DFT results

## TlZnAsSe [#160]
r2SCAN-L results
unit-cell volume (hexagonal axes, Z = 3): 327.5 Å³